Calculated properties

crystal; space group; theory; remark; result
2H-indium monoarsenide; -; r2SCAN0; -; "conventional cell volume 111.2 Å³; number of atoms in the cell 4"
Zr3S2Se2Te2; P3m1, trigonal; DFT (LDA); -; "unit-cell volume (9 atoms) 217.7 Å³; volume per atom 24.19 Å³"
NaSbP2S6; Pc, monoclinic; DFT-r2SCAN; -; "unit cell volume 466.2 Å³; number of atoms in the cell 20"
BiCmBr6; P-31c, trigonal; r2SCAN+rVV10; -; volume of the conventional unit cell (16 atoms) 567.7 Å³
CsAuH3 (cesium gold hydride); I4/mmm, tetragonal; r2SCAN+D3(BJ); -; unit cell volume (Z = 4) 360.3 Å³
Al5N2SbP2; Cm, monoclinic; HISS; -; volume of the unit cell (20 atoms) 331.5 Å³
PuOsB4 (plutonium osmium boride); Cmmm, orthorhombic; DFT-PBEsol; not the ground state; conventional cell volume (24 atoms) 240.0 Å³
Ga4PN2Sb; P-4m2, tetragonal; DFT-r2SCAN; -; cell volume V (Z = 1) 137.0 Å³
CdZn2Te3; Cmc21; PET-MAD-S 1.6 (machine-learned potential); -; "unit cell volume 734.9 Å³; number of formula units Z 4; volume per atom 30.62 Å³"
SnGeSb4Te8; Cm; MACE-MPA-0+D3(BJ) (machine-learned potential); -; "unit cell volume 867.1 Å³; number of atoms in the cell 28; volume per atom 30.97 Å³"
YSc3Al8 intermetallic; P-4m2, tetragonal; DFT-PBE; -; "unit cell volume 225.1 Å³; number of formula units Z 1; volume per atom 18.76 Å³"
Ag8MnO6; R-3; PBE+U; -; cell volume (hexagonal axes, 45 atoms) 623.7 Å³